cubic CuHfInRh [F-43m, no. 216] was studied in DFT-r2SCAN, where its lightness (L*) equals 67, its CIELAB a* (+ red, − green) equals 5, its CIELAB yellow-blue coordinate b* equals -13 and its CIELAB chroma equals 14.
Within DFT-r2SCAN, tetragonal Ba2Ga4GeZn3 [P-4m2, no. 115] is found to have a lightness (L*) of 79, a CIELAB a* (+ red, − green) of 2, a CIELAB yellow-blue coordinate b* of -1 and a CIELAB chroma of 2.
Within DFT-r2SCAN, TiNiRhIn [F-43m] is found to have a lightness (L*) of 74, a CIELAB a* (+ red, − green) of 4, a CIELAB yellow-blue coordinate b* of -6 and a CIELAB chroma of 7.
monoclinic C2N3Sc8 [C2/m, no. 12] was studied in DFT-r2SCAN, where its lightness (L*) equals 68, its CIELAB a* (+ red, − green) equals -1, its CIELAB yellow-blue coordinate b* equals 10 and its CIELAB chroma equals 10.
monoclinic Al3Pd4Zr2 [C2/m, no. 12] was studied in DFT-r2SCAN, where its lightness (L*) equals 72, its CIELAB a* (+ red, − green) equals 3, its CIELAB yellow-blue coordinate b* equals 0.00 and its CIELAB chroma equals 3.
Within DFT-r2SCAN, Y3Mg3RhPd2 [P-62m] is found to have a lightness (L*) of 77, a CIELAB a* (+ red, − green) of 9, a CIELAB yellow-blue coordinate b* of 5 and a CIELAB chroma of 10.
Within DFT-r2SCAN, monoclinic Al11CoLa [C2/m, no. 12] is found to have a lightness (L*) of 88, a CIELAB a* (+ red, − green) of 0.00, a CIELAB yellow-blue coordinate b* of 2 and a CIELAB chroma of 2.
Within DFT-r2SCAN, hexagonal CuGa [P6/mmm, no. 191] is found to have a lightness (L*) of 86, a CIELAB a* (+ red, − green) of 0.00, a CIELAB yellow-blue coordinate b* of -2 and a CIELAB chroma of 2.
cubic GeMo [P2_13, no. 198] was studied in DFT-r2SCAN, where its lightness (L*) equals 75, its CIELAB a* (+ red, − green) equals -4, its CIELAB yellow-blue coordinate b* equals -2 and its CIELAB chroma equals 5.
Within DFT-r2SCAN, orthorhombic Al3Nb12Ti [Pmmm, no. 47] is found to have a lightness (L*) of 82, a CIELAB a* (+ red, − green) of 0.00, a CIELAB yellow-blue coordinate b* of 3 and a CIELAB chroma of 3.
Within DFT-r2SCAN, Zr6NbAl5 [P2/m] is found to have a lightness (L*) of 80, a CIELAB a* (+ red, − green) of 1, a CIELAB yellow-blue coordinate b* of 3 and a CIELAB chroma of 3.
Sc5Mg2Cu2In [P4/mbm] was studied in DFT-r2SCAN, where its lightness (L*) equals 78, its CIELAB a* (+ red, − green) equals -2, its CIELAB yellow-blue coordinate b* equals 1 and its CIELAB chroma equals 3.